Formula  Symmetry  Case  Theory  Phonon thermal conductivity (κph) [W/m-K]  Phonon thermal conductivity of the isotopically pure crystal [W/m-K]  Lattice thermal conductivity of a polycrystal with 100 nm grains [W/m-K]  Phonon thermal diffusivity Dph [mm²/s]  Volumetric heat capacity at constant volume [MJ/(m³ K)]  Specific-heat-weighted anharmonic phonon linewidth in percent of frequency
Ba3TeO6  R-3, #148  for T = 300 K  r²SCAN  2.8  2.8  1.9  1.5  1.83  2.2
CaNiSi2O6  C2/c  at 600 K  r²SCAN+U  4.2  4.2  3.6  1.3  3.33  2.9